Crystal & Symmetry & Method & Result \\
\hline
Ni$_{2}$SrAs & R$\bar{3}$m & PBEsol & unit cell volume (hexagonal axes) 219.4 Å³; number of formula units Z 3 \\
ZrCr$_{2}$MgTe$_{5}$ & C2/m & r2SCAN+rVV10 & volume of the conventional unit cell (Z = 4) 955.4 Å³ \\